orthorhombic La₂Zn₃ (Fdd2); r2SCAN meta-GGA; intraband plasma frequency: 2.39 eV; vF,rms: 2.30 ×10⁵ m/s; ρ0λ product: 20.9 ×10⁻¹⁶ Ω m²; lowest free-carrier plasma energy: 2.13 eV; largest intraband plasma frequency: 2.65 eV; figure of merit ρλ along the optimal transport axis: 17.4 ×10⁻¹⁶ Ω m²